First-principles data

At the HISS+SOC level, MgCd<sub>2</sub>Zn<sub>2</sub>S<sub>5</sub> in Cm, monoclinic shows a CBM effective mass of 0.22 m₀.
At the r2SCAN+rVV10 level, alpha-beryllium sulfate shows a density of 2.58 g cm⁻³, an energy relative to the most stable decomposition products of -174 meV atom⁻¹ and an atomization energy per atom of 5.08 eV per atom. Measurements on it find a density of 2.44 g/cm³ (298 K).
At the DFT (r2SCAN) level, Li<sub>6</sub>NI<sub>2</sub>Br in I4/m, tetragonal shows a CBM effective mass of 0.34 m₀.
At the hybrid DFT (HSE06) level, Ca<sub>3</sub>InN<sub>3</sub> in Cmcm, orthorhombic shows a calculated E<sub>g</sub>^dir of 0.94 eV and a calculated band-gap energy (incl. SOC) of 0.94 eV.
At the DFT (r2SCAN) level, YHO in R-3m shows an E<sub>hull</sub> of 16 meV atom⁻¹, an atomization energy per atom of 5.58 eV per atom and a density of 4.64 g cm⁻³.
At the DFT (r2SCAN) level, Rb<sub>2</sub>CaNpO<sub>6</sub> in Fm-3m, cubic shows an average volume per atom of 16.3 Å³/atom.
At the r2SCAN+SOC level, free holes in Rb<sub>2</sub>LiAlBi<sub>2</sub> in Ibam, orthorhombic (remark: The undoped crystal's own electrons and holes change the coefficient by 10 μV/K or more up to 10¹⁸ per cm³ at 600 K and up to 10¹⁹ at 900 K, and the second set's often at heavier doping and lower temperature too. Those values hang on the gap, and on giving electrons and holes the same relaxation time. r2SCAN usually makes a gap too narrow. HSE06 gives these bands a gap of 0.55 eV) shows a Seebeck coefficient at 300 K and a carrier concentration of 1e+18 cm⁻³ of 443 μV K⁻¹, a Seebeck coefficient at 300 K and a carrier concentration of 1e+19 cm⁻³ of 247 μV K⁻¹ and a Seebeck coefficient at 300 K and a carrier concentration of 1e+20 cm⁻³ of 68 μV K⁻¹.
According to DFT (r2SCAN), a random alloy of Cu2ZnGeS1.5Se2.5 in I-42m has an enthalpy of formation of -0.47 eV per atom.
At the DFT (LDA) level, Cs<sub>4</sub>H<sub>4</sub>S<sub>2</sub>TeSe in Cm, monoclinic shows a CBM effective mass of 0.38 m₀.
At the DFT (r2SCAN) level, La<sub>4</sub>SnSi in P2<sub>1</sub>/m, monoclinic shows a nearest-neighbour La–Si distance of 3.00 angstrom and a nearest-neighbour La–Sn distance of 3.32 angstrom.
According to N12, Au<sub>9</sub>AlSn<sub>2</sub> in P4/mmm, tetragonal has a calculated energy gap of 0.00 eV.
According to r2SCAN+SOC, Fe2Rh5Ga in Pbam has a spin magnetization of 1.03 T.
According to r2SCAN+SOC, electrons in HgIn2S4 in Fd-3m has a Seebeck coefficient at 300 K and a carrier concentration of 1e+18 cm⁻³ of -197 μV K⁻¹ and a Seebeck coefficient at 300 K and a carrier concentration of 1e+19 cm⁻³ of -64 μV K⁻¹.
According to DFT (r2SCAN), Th<sub>2</sub>Ru<sub>2</sub>Tl in Cmmm, orthorhombic has an ε<sub>1</sub> at 633 nm of 3.3 and an ε<sub>2</sub> at 633 nm of 21.
According to SevenNet-0 (machine-learned potential), La<sub>3</sub>SnO in Pm-3m, cubic (under biaxial strain of +1.6% in the (001) plane) has an average volume per atom of 26.5 Å³/atom.
According to DFT (r2SCAN), La<sub>2</sub>CuZn in P4/mmm, tetragonal has a mean Bader charge on lanthanum atoms of 1.17 e, a mean Bader charge on copper atoms of -1.23 e and a mean Bader charge on zinc atoms of -1.11 e.
At the DFT (r2SCAN) level, AgBi<sub>2</sub>O<sub>4</sub> in P4/ncc, tetragonal shows an average atomic basin volume of silver from Bader analysis of 15.4 Å³, an average atomic basin volume of bismuth from Bader analysis of 23.1 Å³ and an average atomic basin volume of oxygen from Bader analysis of 14.1 Å³.
According to r2SCAN+rVV10, Zn<sub>3</sub>PCl<sub>3</sub> in Pm, monoclinic has an average atomic basin volume of zinc from Bader analysis of 14.3 Å³, an average atomic basin volume of phosphorus from Bader analysis of 27.2 Å³ and an average atomic basin volume of chlorine from Bader analysis of 31.2 Å³.
According to r2SCAN+rVV10 with HSE06 band edges, a substitutional F impurity at the Se site (FSe) in 3R-molybdenum sulfide selenide has a zero-phonon line energy E<sub>ZPL</sub> for capture of an electron by the defect with charge +1 of 0.71 eV, a d<sub>FC</sub> (electron capture, initial charge state +1) of 0.25 eV, an average vibrational quantum for electron capture by a centre of charge +1 of 23 meV, a Huang–Rhys factor S (lower bound, electron capture, q = +1) of 10.7, a classical barrier for nonradiative electron capture in the +1 charge state of 0.22 eV and a peak emission energy E<sub>em</sub> for electron capture at charge +1 (if radiative) of 0.47 eV.
According to DFT (r2SCAN), NaLuSiO<sub>4</sub> in Pnma, orthorhombic has an electron effective mass along b of 0.49 m₀, a m<sub>e</sub>* along c of 0.50 m₀ and an electron effective mass m<sub>e</sub>* along the a direction of 0.50 m₀.
At the DFT (r2SCAN) level, LaAg5Al7 in Imm2 shows a colour parameter L* of 84, an a* value of 1, a colour coordinate b* of -1 and a C*<sub>ab</sub> of 2.
According to DFT (r2SCAN), Cr<sub>2</sub>MnGeN in Pmm2, orthorhombic has a resistivity × MFP, worst axis of 27.9 ×10⁻¹⁶ Ω m².
At the r2SCAN+U level, Cu<sub>2</sub>Mn(AsO<sub>4</sub>)<sub>2</sub> in P-1, triclinic (remark: without LO-TO splitting) shows a maximum zone-center phonon frequency (no LO-TO splitting) of 858 cm⁻¹.
At the DFT (r2SCAN) level, Cu<sub>16</sub>Zn<sub>7</sub>MnSn<sub>8</sub>Se<sub>24</sub>S<sub>8</sub> in P1, triclinic shows a modulus of rigidity of 27 GPa and a Young's modulus E of 72 GPa.
According to DFT (r2SCAN), La<sub>2</sub>GeSi<sub>3</sub> in Pmm2, orthorhombic has an energy width ΔE of the hyperbolic window of 0.00 eV and a mean imaginary part of the interband dielectric function from 800 to 2500 nm of 39.
According to DFT (r2SCAN), Sc<sub>8</sub>RhGa<sub>3</sub> in P6<sub>3</sub>mc, hexagonal has an average volume per atom of 20.4 Å³/atom.
At the DFT (r2SCAN) level, Mg3InGa4 in Pmma shows an ε<sub>1</sub> at 633 nm of -35 and an ε<sub>2</sub> at 633 nm of 21.
At the r2SCAN+rVV10 level, the Ag (100)/Mg<sub>2</sub>SiO<sub>4</sub> (100) interface (remark: this method failed a lab check: work of separation) shows an interfacial work of separation of 0.843 J/m^2.
At the DFT (r2SCAN) level, LaIrIn<sub>5</sub> in P4/mmm, tetragonal shows a phonon energy at 50% accumulation of the 77 K electrical resistivity of 10 meV.
According to hybrid DFT (HSE06), Y<sub>2</sub>MgTe<sub>4</sub> in R-3m, rhombohedral has a calculated E<sub>g</sub>^dir of 2.56 eV.
At the DFT (r2SCAN) level, Zn and Zr on each other's sites in wurtsalt ZnZrN2 in P3m1 (charge: 0) shows an antisite pair formation energy (nearby sites) of 1.24 eV.
At the r2SCAN+U level, ZnNiFeF<sub>6</sub> in P4<sub>2</sub>nm, tetragonal (for T = 300 K) shows a frequency ω at which the normalized cumulative κ<sub>L</sub> of 100 nm grains reaches 50% of 88 cm⁻¹ and a frequency ω at which the normalized cumulative κ<sub>L</sub> of 100 nm grains reaches 90% of 203 cm⁻¹.